DFT results

Formula & Space group & Method & Result \\
\hline
scandium niobate (ScNbO$_{4}$) & I$\bar{4}$m2, #119 & r2SCAN & unit cell volume (Z = 2) 158.5 Å³ \\
Rb4HCl2Br & P2/m & r2SCAN+D4 & unit cell volume (Z = 1) 286.8 Å³ \\
Ti2N2O & Cmc21 & SevenNet-l3i5 (machine-learned potential) & unit cell volume (20 atoms) 335.3 Å³; volume per atom 16.77 Å³ \\
Bi$_{2}$AsP$_{5}$S$_{12}$ & Pm, #6 & r2SCAN+D3(BJ) & unit cell volume 440.9 Å³; number of formula units Z 1 \\
Ba2ZrSnO6 & P4/mmm & PBE & unit cell volume 148.1 Å³; number of formula units Z 1 \\
ScGaO$_{3}$ & Pcca, #54 & MACE-MPA-0+D3(BJ) (machine-learned potential) & unit cell volume (20 atoms) 234.7 Å³ \\
LuAP (LuAP) & - & r2SCAN & unit cell volume 198.4 Å³; number of atoms in the cell 20; volume per atom 9.920 Å³ \\
Lu$_{2}$ZnO$_{4}$ & Pnma, #62 & r2SCAN & unit cell volume 372.7 Å³; number of atoms in the cell 28 \\
Pb$_{2}$CdTe$_{3}$ & P$\bar{3}$m1, #164 & HSE06 & unit cell volume (6 atoms) 193.8 Å³ \\
rutile tantalum dioxide & - & r2SCAN & unit cell volume 70.26 Å³; number of atoms in the cell 6; volume per atom 11.71 Å³ \\
BiGaO3 & C2/m & PBE+D4 & unit cell volume 272.0 Å³; number of formula units Z 4; volume per atom 13.60 Å³ \\
ordered Hf$_{0.5}$Zr$_{0.5}$O$_{2}$ & P$\bar{4}$m2, #115 & r2SCAN & unit cell volume (6 atoms) 67.20 Å³ \\
Ni$_{2}$NbSn & Fm$\bar{3}$m, #225 & rVV10 & unit cell volume (Z = 4) 242.7 Å³ \\
Ba1 Bi4 Hf2 Pd4 Sr1 & R3m & PET-OMat-S (machine-learned potential) & unit cell volume (hexagonal axes) 978.9 Å³; number of formula units Z 3 \\
LaPt & Cmcm, #63 & PET-OMat-S (machine-learned potential) & unit cell volume (8 atoms) 204.1 Å³; volume per atom 25.51 Å³ \\
In$_{2}$AlGaO$_{6}$ & Cm, #8 & RPBE & unit cell volume (20 atoms) 261.2 Å³ \\
cadmium metastannate (CdSnO$_{3}$) & R3c, #161 & r2SCAN & unit cell volume (hexagonal axes) 371.7 Å³; number of formula units Z 6 \\
Cd$_{6}$LaSc & P4/mmm, #123 & PBEsol & unit cell volume (8 atoms) 177.9 Å³ \\
C15 CaAl$_{2}$ & Fd$\bar{3}$m, #227 & LAK & unit cell volume (Z = 8) 506.6 Å³ \\
9R polytype of barium iridate & R$\bar{3}$m, #166 & r2SCAN & unit cell volume (hexagonal axes) 630.9 Å³; number of atoms in the cell 45 \\
Cu23ZnAs7PoS32 & Cm & r2SCANh & unit cell volume (Z = 2) 2362 Å³ \\
Sr$_{2}$Ca$_{2}$SiGe & Pmn2$_{1}$, #31 & PET-OMAD-S+D3(BJ) (machine-learned potential) & unit cell volume 334.0 Å³; number of formula units Z 2 \\
PdIrGeSi & Cmmm, #65 & HSE06 & unit cell volume 234.8 Å³; number of atoms in the cell 16 \\
Ba2CaCdTi2Se8 & Pm & r2SCAN & unit cell volume (Z = 1) 407.3 Å³ \\